LiTl(111) (Pm-3m) on a Ta2Ni(110) (I4/mcm) substrate was studied in r2SCAN+rVV10, where its work per unit area to separate the interface into two free surfaces equals 3.05 J/m^2, its shortest nearest-neighbour distance across the interface equals 2.87 angstrom and its ΔΦ (film relative to the substrate) equals -0.153 eV.
magnesium fluoride (110) (P42/mnm) on a cadmium sulfide (10-10) (P63mc) substrate was studied in r2SCAN+rVV10, where its work per unit area to separate the interface into two free surfaces equals 0.793 J/m^2, its shortest nearest-neighbour distance across the interface equals 2.29 angstrom and its interface dipole equals 0.268 eV.